Simulation summary

With r2SCAN, we obtain for SrCa2S3 [P-3m1, #164] a CBM effective mass of 0.42 mₑ. With r²SCAN+rVV10, we obtain for TmSI [Pmmn] a CBM effective mass of 0.81 mₑ. Calculations on RbB3S5 [P1] with r²SCAN-L yield a CBM effective mass of 1.23 mₑ. With r2SCAN, we obtain for silver lanthanum molybdate (LaAgMo2O8) [I-4, #82] a CBM effective mass of 1.90 mₑ. Calculations on AcNiF6 [C2/m, #12] with r²SCAN+U yield a CBM effective mass of 1.90 mₑ. With r2SCAN, we obtain for ordered Rb0.5Li0.5ReO4 [C2/m, #12] a CBM effective mass of 5.20 mₑ. With r2SCAN, we obtain for K(F2)2(HF2) [C2/m, #12] a CBM effective mass of 4.90 mₑ. With LAK, we obtain for bismuth niobate (BiNbO4) [I4_1/amd, #141] a CBM effective mass of 0.50 mₑ. With r²SCAN+U+rVV10, we obtain for CsPbMnCl6 [P1, #1] a CBM effective mass of 2.70 mₑ. With r2SCAN, we obtain for LaGdCu2O2Se2 [P4mm, #99] a CBM effective mass of 0.37 mₑ. With BEEF-vdW, we obtain for Mg2GaSbN4 [Pmn2_1, #31] a CBM effective mass of 0.17 mₑ. With TASK, we obtain for ordered Zn0.5Hg0.5S0.5Se0.5 [P3m1, #156] (-4.5% biaxial strain in the (10-10) plane, other dimensions held) a CBM effective mass of 0.15 mₑ.